First-principles data

When W$_{3}$Ge$_{4}$ (I4/mmm) is calculated with PET-OMAD-S (machine-learned potential), the elastic constant C44 is 156.9 GPa, the Poisson's ratio (Hill average) is 0.233, the longitudinal speed of sound in a polycrystal is 5.291 km/s, the transverse speed of sound in a polycrystal is 3.123 km/s and the elastic Debye temperature is 418.1 K.
When C$_{10}$H$_{10}$F$_{4}$N$_{3}$NbO (Cc) is calculated with r2SCAN+rVV10, the elastic constant (C44) is 10.7 GPa, the elastic constant (C55) is 12.7 GPa, the elastic constant (C66) is 5.3 GPa, the elastic constant (C15) is -0.4 GPa, the elastic constant (C25) is -1.5 GPa and the elastic constant (C35) is 5.5 GPa.
We ran DFT (r2SCAN) on RbNa$_{2}$AlF$_{6}$ (P2$_{1}$/c) and found that its electron mass (along b) is 0.55 m_e, its electron mass (at 5° from the normal to the ab plane) is 0.56 m_e and its electron mass (at 5° from a) is 0.57 m_e.
When SmPt₂Ge₂ (P4/nmm) is calculated with DFT (r2SCAN), the mean Bader charge (Sm) is 1.70 e, the mean Bader charge (Pt) is -1.16 e and the mean Bader charge (Ge) is 0.31 e.
When CoInSn2Te (P4/mmm) is calculated with r2SCAN+rVV10, the resistivity times mean free path along worst axis is 110 ×10⁻¹⁶ Ω m².
When ZnCo2F6 (P-31m) is calculated with r2SCAN+U, the energy above hull is 34 meV/atom and the density is 4.82 g/cm³.
We ran PET-OMat-S (machine-learned potential) on MgLaAuGa (F$\bar{4}$3m) and found that its formation energy is -0.61 eV/atom.
We ran DFT (r2SCAN) on Cd2ScGe (P4/mmm) and found that its density of states within about 0.2 eV of the Fermi level is 0.357 states/eV per atom, its Drude plasma energy (mean over directions) is 5.735 eV, its Drude plasma energy (in the basal plane) is 5.934 eV, its Drude plasma energy (along c) is 5.313 eV, its resistivity times mean free path, ρλ (mean over directions) is 13.45 10⁻¹⁶ Ω m² and its resistivity times mean free path, ρλ (in the basal plane) is 12.76 10⁻¹⁶ Ω m².